Calculated properties

Co4CuSn5 [P4/mmm]; DFT (r2SCAN) (remark: doubtful); average volume per atom: 16.2 Å3/atom
FeRh5Ir2 [I4/mmm]; DFT (r2SCAN); B_0: 279 GPa
CrSbI6 [C2]; r²SCAN+U+rVV10; occupied I 5p band center relative to the valence band maximum: -2.13 eV
CaZnSi2O6 clinopyroxene, T = 600 K; DFT (r2SCAN); cubic-to-harmonic force ratio in percent at classical thermal displacements: 20; four-phonon percentage of the total scattering rate of heat-carrying phonons: 18; 100 × κ_C/(κ_P + κ_C): 28
ZrSi2O6 [C2/c]; DFT (r2SCAN); highest zone-centre vibrational wavenumber excluding the longitudinal-optical (LO) shift: 1109 cm⁻¹; relative contribution of the most intense infrared peak in the range 770–1250 cm⁻¹ to the total intensity of the whole spectrum: 20 %; I_IR of the most intense line in the range 770–1250 cm⁻¹: 1843 km/mol per formula unit; ΣI_IR/V (770–1250 cm⁻¹): 48.64 km/mol per Å³
C2H12ClNNa2O8P2 [P21/m]; r²SCAN+rVV10; rms displacement of Na along the a axis at 298 K: 0.130 angstrom; √⟨u_b²⟩ of Na at 298 K: 0.131 angstrom; rms displacement of Na along c at 298 K: 0.138 angstrom; rms displacement of C along the a axis at 298 K: 0.137 angstrom; √⟨u_b²⟩ of C at 298 K: 0.132 angstrom; rms displacement of C along c at 298 K: 0.104 angstrom
AgFe2GaTe4 [I-42m]; r²SCAN+rVV10; B_0: 49 GPa
ZrMnNiAl5 [I4mm]; DFT (r2SCAN); mean atomic spin moment of manganese including its induced spin density: 3.22 μB